formula  symmetry  theory  remark  result
Hf1 La2 Sn2  Immm  HSE06 hybrid DFT  -  conventional cell volume 301.1 Å³; number of formula units Z 2
As1 Ni1 Se1  Pmn2₁  TM  -  conventional cell volume (6 atoms) 100.2 Å³; volume per atom 16.70 Å³
Bi1 Ge1 Sc1 Te4  Cccm  DFT (PBEsol)  -  conventional cell volume (28 atoms) 850.6 Å³
Ga2 La1 Pd2  I4/mmm  PET-OMAD-S (machine-learned potential)  doubtful: it relaxed to a cell whose proportions differ from the given one's by over 8%  conventional cell volume 190.0 Å³; number of formula units Z 2
Ru2TaSb  I4/mmm  DFT (PBEsol)  -  conventional cell volume 126.0 Å³; number of formula units Z 2
Lu1 N2 Y1  P4/mmm  DFT-LDA  -  conventional cell volume (4 atoms) 53.16 Å³
Cs1 P2 Rh2  I4/mmm  r2SCAN meta-GGA  -  conventional cell volume (Z = 2) 223.2 Å³
hexagonal MnSb  -  PET-OMat-S (machine-learned potential)  -  conventional cell volume 80.56 Å³; number of formula units Z 2
AgTaS3  R3c  PET-OMAD-S+D3(BJ) (machine-learned potential)  -  conventional cell volume (hexagonal axes) 566.3 Å³; number of atoms in the cell 30; volume per atom 18.88 Å³
Co2WSi2  I4/mmm  r2SCAN meta-GGA  -  conventional cell volume (10 atoms) 121.2 Å³
Cl2 O2 W1  Pmc2₁  rev-vdW-DF2  -  conventional cell volume (10 atoms) 237.3 Å³; volume per atom 23.73 Å³
Si5 Zr3  P6̄2m  DFT-LDA  -  conventional cell volume (Z = 1) 128.3 Å³; volume per atom 16.03 Å³